Computed values

Q: What does SevenNet-l3i5 (machine-learned potential) give for Cs₃ZnCl₅ (I4/mcm)?
A: The volume of the unit cell is 1312 Å³, the number of formula units Z is 4 and the volume per atom is 36.45 Å³.

Q: What does DFT (PBEsol) give for Cd₂YBiO₆ (R3)?
A: The unit cell volume (hexagonal axes, Z = 3) is 414.1 Å³ and the volume per atom is 13.80 Å³.

Task: estimate the DFT (PBEsol) result for K₃Na₂Br₅ (I4/mmm).
Answer: conventional cell volume 637.0 Å³, number of formula units Z 2 and volume per atom 31.85 Å³

Task: estimate the GAM result for Co₂Si₃ (P3̄m1).
Answer: unit cell volume (5 atoms) 56.70 Å³ and volume per atom 11.34 Å³

Task: estimate the DFT (r2SCAN) result for BaSiSO6 (F-43m).
Answer: unit cell volume (Z = 4) 376.7 Å³ and volume per atom 10.46 Å³

Task: estimate the DFT (r2SCAN) result for LaCoNiH6 (P-6m2).
Answer: unit cell volume (Z = 1) 76.05 Å³

Q: What does DFT (r2SCAN) give for ScIrCoGe (F4̄3m)?
A: The unit-cell volume is 230.9 Å³ and the number of atoms in the cell is 16.

Q: What does DFT (PBE) give for Cu3Au-type PtCu₃?
A: The unit cell volume (Z = 1) is 51.88 Å³.

Task: estimate the DFT (r2SCAN) result for V₂CoAl (I4/mmm).
Answer: volume of the conventional unit cell (Z = 4) 201.9 Å³ and volume per atom 12.62 Å³

Q: What does Stillinger-Weber (force field) give for Hg₄S₃Se (P3m1)?
A: The cell volume V is 413.2 Å³ and the number of formula units Z is 2.

Task: estimate the r²SCAN+rVV10 result for Na₂Tl₂SiSe₄ (C2/c).
Answer: unit cell volume (36 atoms) 982.8 Å³

Q: What does DFT (PBE) give for zincblende ZnS?
A: The unit-cell volume is 161.7 Å³, the number of atoms in the cell is 8 and the volume per atom is 20.21 Å³.